Computed values

Calculations on Si (110) covered by hexagonal CuAlO2 (10-10) with r2SCAN+rVV10 yield a work of separation (WoS) of 1.12 J m-2, a shortest interatomic distance across the interface of 1.77 Å and an interface dipole of -0.639 eV.
Calculations on R-3m Bi(0001) on Pm-3m CuAu3(110) with r2SCAN+rVV10 yield a work of separation (WoS) of 1.26 J m-2, a shortest interatomic distance across the interface of 2.86 Å and a contact potential difference Φ(Bi) − Φ(CuAu3) of -0.874 eV.
With r2SCAN with the coupling to phonons, we obtain for In3O2 [R-3m, rhombohedral] (spin-orbit: if heavy) a r2SCAN electronic specific heat coefficient γ, including any spin-orbit correction of 3.42 mJ/(mol K²).
Calculations on Ti6Zn2Al3In [I4mm, tetragonal] with HSE12s yield a calculated E_gap of 0.00 eV.
Calculations on BiTeSe4 [P2/m, monoclinic] with r2SCAN+rVV10 yield a density of states at the Fermi level of 0.50 per eV per atom.
With r2SCAN+rVV10, we obtain for C11H13N5NiOS4 [P21] a volume of 11.0 Å3/atom.
Calculations on TbAl3 [R-3m] with DFT (r2SCAN) yield a CIELAB lightness L* of 81, a colour parameter a* of 0.00, a yellowness (b*) of -3 and a C* (CIELAB color) of 3.
Calculations on Zr3Sn [P63/mmc, hexagonal] with r2SCAN+rVV10 yield an electronic DOS in a window of about ±0.2 eV centered on the Fermi energy of 0.789 states/eV per atom.
Calculations on Tm(OH)2Cl [Pnma] (at 300 K) with r2SCAN+rVV10 yield a third-order force as a percentage of the second-order force for classical thermal displacements of 17.
With hybrid DFT (HSE06), we obtain for Bi3GaS6(130) surface [Cmc21, orthorhombic] (S termination above BiS, from the bulk band edges) an E_vac − E_VBM of 6.15 eV.
Calculations on Ca2GeO4 [Pnma, orthorhombic] with DFT (r2SCAN) yield a 1D u_rms(Ca) at 0 K of 0.047 Å, a 1D u_rms(Ge) at 0 K of 0.036 Å and a 1D u_rms(O) at 0 K of 0.057 Å.
Calculations on Sr2FeRhO6 [R-3, rhombohedral] (T = 300 K) with r2SCAN+U yield a 50% quantile of the κL-weighted phonon frequency distribution for a 100 nm grain size of 124 1/cm and a 90% quantile of the κL-weighted phonon frequency distribution for a 100 nm grain size of 358 1/cm.
Calculations on Ag2SnCl6 [R-3, rhombohedral] with r2SCAN+rVV10 yield a phonon free energy at 50 K of 26 meV/atom, a phonon free energy at 100 K of 20 meV/atom, a phonon free energy at 200 K of -5 meV/atom, a phonon free energy at 298 K of -41 meV/atom, a phonon free energy at 600 K of -194 meV/atom and a phonon free energy at 1000 K of -457 meV/atom.
With DFT (r2SCAN), we obtain for NaCa2HgF8 [Pmmm, orthorhombic] a calculated E_gap of 0.22 eV.
Calculations on Ta3SiC2(10-12) surface [P63/mmc, hexagonal] with DFT (r2SCAN) yield a workfunction of 3.96 eV.
With r2SCAN+rVV10, we obtain for alpha-GeTe(11-20) surface (GeTe termination above GeTe, from the bulk band edges) a conduction band minimum below the vacuum level of 4.07 eV. When GeTe (R3m) is measured, the surface electron affinity is 4.2 eV (2e+20 carriers per cm³, from Al-Al2O3-GeTe junction, tunnelling).
Calculations on NaNp2F8 [P-1] with DFT (r2SCAN) yield a volume of 14.1 Å3/atom.
With hybrid DFT (HSE06), we obtain for CdSnS2 [P4/mmm, tetragonal] (lattice fixed to that of CdPbS2) a lowest zone-center optical phonon frequency (negative if imaginary) of -79.57 1/cm.
Calculations on Y3NiSn5 [P-62m, hexagonal] with DFT (r2SCAN) yield a Drude plasma frequency of 3.84 eV, an RMS Fermi velocity of 4.67 ×10⁵ m/s, a ρ0λ product of 17.1 ×10⁻¹⁶ Ω m², a smallest principal plasma frequency of 3.07 eV, a largest intraband plasma frequency of 4.17 eV and a resistivity × MFP along the best axis of 14.7 ×10⁻¹⁶ Ω m².
Calculations on Ni2RhIr2 [P-3m1, trigonal] with DFT (r2SCAN) yield an EFG asymmetry (Ni) of 0.00, a rhodium electric field gradient (Vzz) of -0.73 ×10²¹ V/m² and an EFG asymmetry (Rh) of 0.00.
Calculations on La2Ni6AlSi [C2/m, monoclinic] with DFT (r2SCAN) yield a volume of 16.6 Å3/atom.
With r2SCAN+U+rVV10, we obtain for InVI2F [P4/mmm, tetragonal] a V quadrupolar coupling constant CQ (absolute value) of 10.0 MHz, a position of the highest-frequency peak in the vanadium NQR spectrum of 2.15 MHz, an iodine electric field gradient (Vzz) of -20.1 ×10²¹ V/m², an EFG asymmetry (I) of 0.96, an I quadrupolar coupling constant CQ (absolute value) of 334 MHz and a position of the highest-frequency peak in the iodine NQR spectrum of 88.9 MHz.
With DFT (r2SCAN), we obtain for Sr2Bi2O5 [P21/m] a wavenumber of the most intense infrared band of 521 1/cm, an integrated IR intensity (strongest peak) of 1599 km/mol, a total infrared absorption intensity of 5568 km/mol and an ωLO,max of 668 1/cm.
With HSEsol, we obtain for Mg2Al2Se5 [P-3m1, trigonal] a calculated minimum direct energy gap of 2.133 eV.
With r2SCAN+U, we obtain for orthorhombic Sr2VO4 a ratio of bulk to shear moduli (K/G) of 1.91, a compressional wave velocity of 5.30 km/s, a transverse elastic wave velocity vt of 2.94 km/s, a Debye sound velocity vD of 3.28 km/s, a Debye characteristic temperature of 398 K and a theoretical minimum κL of 1.0 W/m·K.
With SevenNet-l3i5 (machine-learned potential), we obtain for HfZrAu4Cu2Zn4 [C2/m, monoclinic] (remark: doubtful: it relaxed to a cell whose proportions differ from the given one's by over 8%) a volume of 16.8 Å3/atom.
With r2SCAN+rVV10, we obtain for CaFeC [P4/nmm, tetragonal] a first-neighbor distance r(Fe–C) of 1.93 Å and a first-neighbor distance r(Ca–C) of 2.87 Å.
Calculations on SrY2PtO6 [P21/c, monoclinic] with DFT (r2SCAN) yield a strontium electric field gradient (Vzz) of -15.1 ×10²¹ V/m², an EFG asymmetry (Sr) of 0.52, a Sr quadrupolar coupling constant CQ (absolute value) of 111 MHz, a position of the highest-frequency peak in the strontium NQR spectrum of 18.1 MHz, an yttrium electric field gradient (Vzz) of -9.96 ×10²¹ V/m² and an EFG asymmetry (Y) of 0.78.
With DFT (r2SCAN), we obtain for Sc4CoNi [C2/c] (remark: elastically unstable) a stiffness matrix element C44 of 12.0 GPa, a stiffness matrix element C55 of 27.7 GPa, a stiffness matrix element C66 of -2.8 GPa, a stiffness matrix element C15 of 7.1 GPa, a stiffness matrix element C25 of 7.3 GPa and a stiffness matrix element C35 of -6.0 GPa.
Calculations on AsIn2AlO6 [R3, rhombohedral] with DFT (LDA) yield a calculated minimum direct energy gap of 2.616 eV.
With r2SCAN+rVV10, we obtain for C8H18N12 [P-1, triclinic] a hole effective mass at 7° from the normal to the bc plane of 42 mₑ.
With DFT (r2SCAN), we obtain for SrPdAgGe2 [I-4m2, tetragonal] (remark: metallic, and in good metals electrons carry most of the heat) a Wiedemann–Franz estimate of κe at T = 300 K of 37 W/m·K, a ratio of bulk to shear moduli (K/G) of 2.29, a compressional wave velocity of 4.20 km/s, a transverse elastic wave velocity vt of 2.21 km/s, a Debye sound velocity vD of 2.47 km/s, a Debye characteristic temperature of 268 K and a theoretical minimum κL of 0.64 W/m·K.